{"compound": "ordered In0.75Ga0.25Sb", "space_group": "Cm", "method": "PET-OMat-S (machine-learned potential)", "conventional cell volume [Å³]": 558.3, "number of atoms in the cell": 16}
{"compound": "MgPbMn2Te4", "space_group": "R3m", "method": "HSE06", "remark": "not the ground state", "conventional cell volume (hexagonal axes) [Å³]": 871.2, "number of formula units Z": 3}
{"compound": "ScZrNi2", "space_group": "Fm-3m", "method": "PBEsol", "conventional cell volume [Å³]": 249.2, "number of atoms in the cell": 16, "volume per atom [Å³]": 15.57}
{"compound": "ZnS2O6F2", "space_group": "P-3", "method": "r²SCAN+rVV10", "conventional cell volume [Å³]": 140.9, "number of atoms in the cell": 11, "volume per atom [Å³]": 12.81}
{"compound": "rock-salt AgBr", "space_group": "Fm-3m", "method": "r²SCAN", "conventional cell volume [Å³]": 193.4, "number of formula units Z": 4}
{"compound": "H2TaNbO6", "space_group": "R3", "method": "PBE", "conventional cell volume (hexagonal axes) [Å³]": 276.2, "number of atoms in the cell": 30}
{"compound": "Y6MgRu5", "space_group": "Immm", "method": "r²SCAN", "conventional cell volume (Z = 2) [Å³]": 490.6}
{"compound": "KIrIO6", "space_group": "P312", "method": "r²SCAN", "conventional cell volume [Å³]": 140.9, "number of formula units Z": 1}
{"compound": "AlCl3", "space_group": "C2/m", "method": "PBE+D3", "conventional cell volume (16 atoms) [Å³]": 362.1}
{"compound": "ScAu2Al2", "space_group": "I4/mmm", "method": "r²SCAN", "conventional cell volume [Å³]": 184.5, "number of atoms in the cell": 10}
{"compound": "SnGe2Si3N8", "space_group": "Pm", "method": "r²SCAN", "conventional cell volume [Å³]": 167.3, "number of formula units Z": 1}
{"compound": "Sr2FeTaO6", "space_group": "Fm-3m", "method": "PBEsol", "remark": "not the ground state", "conventional cell volume [Å³]": 496.9, "number of atoms in the cell": 40}
{"compound": "HfSi2CGe2", "space_group": "P3m1", "method": "PET-OMat-S (machine-learned potential)", "conventional cell volume (Z = 1) [Å³]": 99.65}
{"compound": "Ga3AlP3As", "space_group": "Cm", "method": "PBE", "conventional cell volume [Å³]": 344.3, "number of atoms in the cell": 16}
{"compound": "NbW4Mo", "space_group": "C2/m", "method": "MACE-MPA-0 (machine-learned potential)", "conventional cell volume (Z = 2) [Å³]": 196.0}
{"compound": "MgAgSe2O6", "space_group": "C2/m", "method": "r²SCAN", "conventional cell volume [Å³]": 293.2, "number of formula units Z": 2, "volume per atom [Å³]": 14.66}
{"compound": "melilite-type Sr2CdGe2OS6", "method": "SevenNet-0 (machine-learned potential)", "conventional cell volume [Å³]": 599.0, "number of atoms in the cell": 24}
{"compound": "RbCd4P2Sb", "space_group": "R-3m", "method": "rev-vdW-DF2", "conventional cell volume (hexagonal axes, Z = 3) [Å³]": 675.8}
{"compound": "Cs3V4O8(TeO3)2Cl", "space_group": "Pnnm", "method": "r²SCAN+U", "conventional cell volume (Z = 2) [Å³]": 910.1}
{"compound": "half-Heusler LiZnN", "method": "PBEsol", "conventional cell volume (Z = 4) [Å³]": 114.0}
{"compound": "ZrTi2N4", "space_group": "Cmcm", "method": "HSE06", "conventional cell volume [Å³]": 286.6, "number of atoms in the cell": 28}
{"compound": "Na2Au2Se3S", "space_group": "Amm2", "method": "r²SCAN", "conventional cell volume [Å³]": 381.6, "number of atoms in the cell": 16}
{"compound": "Sn4Se7S", "space_group": "R3m", "method": "PBE", "conventional cell volume (hexagonal axes) [Å³]": 997.4, "number of formula units Z": 3, "volume per atom [Å³]": 27.71}
{"compound": "zincblende SiGe", "space_group": "F-43m", "method": "MS2", "conventional cell volume [Å³]": 171.2, "number of formula units Z": 4}